compound, symmetry, case, lab value, functional, result
Cu₆ZnGa₂, C2/m, -, -, r2SCAN meta-GGA, energy above hull 28 meV/atom; cohesive energy 3.48 eV/atom; states at Fermi level 0.26 per eV per atom; unenhanced Sommerfeld coefficient 5.58 mJ/(mol K²); density 8.76 g/cm³
Cs₂AgCu₂F₇, I4/mmm, -, -, r2SCAN meta-GGA, energy above hull 61 meV/atom; cohesive energy 3.61 eV/atom; states at Fermi level 0.14 per eV per atom; unenhanced Sommerfeld coefficient 4.0 mJ/(mol K²); density 5.49 g/cm³
InIrF₆, C2/m, -, -, r²SCAN+rVV10, vibrational entropy (50 K) 24.0 J/(mol K); vibrational entropy (100 K) 65.6 J/(mol K); vibrational entropy (200 K) 141.6 J/(mol K); vibrational entropy (298 K) 202.4 J/(mol K); vibrational entropy (600 K) 327.2 J/(mol K); vibrational entropy (1000 K) 425.6 J/(mol K)
CaGeSiO₅, C2/c, -, -, r2SCAN meta-GGA, vibrational entropy (50 K) 4.0 J/(mol K); vibrational entropy (100 K) 21.6 J/(mol K); vibrational entropy (200 K) 71.2 J/(mol K); vibrational entropy (298 K) 119.2 J/(mol K); vibrational entropy (600 K) 229.6 J/(mol K); vibrational entropy (1000 K) 324.0 J/(mol K)
Mo₂RhCu, Pmmm, -, -, PET-OMAD-S (machine-learned potential), lowest optical phonon at the zone centre (negative if imaginary) 91.39 cm⁻¹; mean linear thermal expansion coefficient at 300 K 9.534 10⁻⁶/K; mean Grüneisen parameter at 300 K 2.401; heat capacity at constant pressure at 300 K 96.12 J/(mol K); entropy at 298.15 K 128.44 J/(mol K)
Co₂ZnGe, Fm-3m, -, -, r2SCAN meta-GGA, energy above hull 41 meV/atom; cohesive energy 3.73 eV/atom; states at Fermi level 0.34 per eV per atom; unenhanced Sommerfeld coefficient 3.20 mJ/(mol K²); density 9.22 g/cm³
MoS₃, Imma, -, -, PBEsol+DMFT, electronic heat capacity coefficient γ 8.744 mJ/(mol K²)
Mg₂Zr, I4/mmm, -, -, r2SCAN meta-GGA, energy above hull 12 meV/atom; states at Fermi level 0.35 per eV per atom; unenhanced Sommerfeld coefficient 2.46 mJ/(mol K²); density 3.48 g/cm³
SrAlB₃O₇, Cmme, -, -, r2SCAN meta-GGA, isochoric heat capacity (50 K) 11 J/(mol K); isochoric heat capacity (100 K) 42 J/(mol K); isochoric heat capacity (200 K) 112 J/(mol K); isochoric heat capacity (298 K) 166 J/(mol K); isochoric heat capacity (600 K) 247 J/(mol K); isochoric heat capacity (1000 K) 278 J/(mol K)
NiAg, R-3m, -, -, PBEsol+DMFT, electronic heat capacity coefficient γ 24.38 mJ/(mol K²)
LaIrO₃, Pnma, -, -, r2SCAN meta-GGA, vibrational entropy (50 K) 9.5 J/(mol K); vibrational entropy (100 K) 32.5 J/(mol K); vibrational entropy (200 K) 77.5 J/(mol K); vibrational entropy (298 K) 114.5 J/(mol K); vibrational entropy (600 K) 192.0 J/(mol K); vibrational entropy (1000 K) 253.0 J/(mol K)
MnAu₃, P4/mmm, -, -, r2SCAN meta-GGA, energy above hull 25 meV/atom; cohesive energy 3.59 eV/atom; states at Fermi level 0.33 per eV per atom; unenhanced Sommerfeld coefficient 3.12 mJ/(mol K²); density 15.67 g/cm³; formation energy with spin-orbit coupling -0.218 eV/atom
La2Cu4AuSi3, P-4m2, -, -, r2SCAN meta-GGA, energy above hull 70 meV/atom; cohesive energy 4.61 eV/atom; states at Fermi level 0.36 per eV per atom; unenhanced Sommerfeld coefficient 8.5 mJ/(mol K²); density 7.64 g/cm³; formation energy with spin-orbit coupling -0.528 eV/atom
Sc6Ni2Ru, Immm, -, -, r2SCAN meta-GGA, energy above hull 20 meV/atom; cohesive energy 4.79 eV/atom; states at Fermi level 0.78 per eV per atom; unenhanced Sommerfeld coefficient 16.56 mJ/(mol K²); density 4.77 g/cm³
ScSi, Cmcm, -, "ScSi (CrB type, Cmcm): density = 3.36 g/cm³", r2SCAN meta-GGA, energy above hull 36 meV/atom; cohesive energy 5.18 eV/atom; states at Fermi level 0.49 per eV per atom; unenhanced Sommerfeld coefficient 2.32 mJ/(mol K²); density 3.35 g/cm³
V₃Co₂Ga₂, R-3m, -, -, r2SCAN meta-GGA, energy above hull 96 meV/atom; cohesive energy 4.37 eV/atom; states at Fermi level 0.60 per eV per atom; unenhanced Sommerfeld coefficient 9.87 mJ/(mol K²); density 7.72 g/cm³
Cu₂Au₅Al, Pbam, -, -, r2SCAN meta-GGA, energy above hull 11 meV/atom; cohesive energy 3.71 eV/atom; states at Fermi level 0.28 per eV per atom; unenhanced Sommerfeld coefficient 5.36 mJ/(mol K²); density 15.11 g/cm³; formation energy with spin-orbit coupling -0.164 eV/atom
PtPd₂Au, P4/mmm, ε_biax = +1% in the (001) plane, -, PBEsol+DMFT, electronic heat capacity coefficient γ 16.588 mJ/(mol K²)
Mg₂NbPt₉, P4/mmm, -, -, r2SCAN meta-GGA, energy above hull 3 meV/atom; cohesive energy 5.78 eV/atom; states at Fermi level 0.73 per eV per atom; unenhanced Sommerfeld coefficient 20.5 mJ/(mol K²); density 17.16 g/cm³; formation energy with spin-orbit coupling -0.669 eV/atom
L10 NbIr, -, -, -, PBEsol+DMFT, electronic heat capacity coefficient γ 3.970 mJ/(mol K²)
LuPd2Sn, Fm-3m, -, -, r2SCAN meta-GGA, energy above hull 0.0 meV/atom; cohesive energy 4.84 eV/atom; states at Fermi level 0.40 per eV per atom; unenhanced Sommerfeld coefficient 3.76 mJ/(mol K²); density 11.36 g/cm³; formation energy with spin-orbit coupling -0.887 eV/atom
SnSe₂, I-42d, -, SnSe2 (P-3m1): heat capacity = 76.7 J/(mol K) (298.15 K), r²SCAN+rVV10, isochoric heat capacity (50 K) 33.9 J/(mol K); isochoric heat capacity (100 K) 53.7 J/(mol K); isochoric heat capacity (200 K) 67.5 J/(mol K); isochoric heat capacity (298 K) 71.4 J/(mol K); isochoric heat capacity (600 K) 73.8 J/(mol K); isochoric heat capacity (1000 K) 74.4 J/(mol K)
MgPd₂As, Cmcm, -, -, r2SCAN meta-GGA, energy above hull 51 meV/atom; cohesive energy 3.74 eV/atom; states at Fermi level 0.31 per eV per atom; unenhanced Sommerfeld coefficient 2.96 mJ/(mol K²); density 7.90 g/cm³
stillwellite-type PrGeBO5, P31, -, -, r2SCAN meta-GGA, vibrational entropy (50 K) 8.8 J/(mol K); vibrational entropy (100 K) 34.4 J/(mol K); vibrational entropy (200 K) 87.2 J/(mol K); vibrational entropy (298 K) 133.6 J/(mol K); vibrational entropy (600 K) 242.4 J/(mol K); vibrational entropy (1000 K) 336.0 J/(mol K)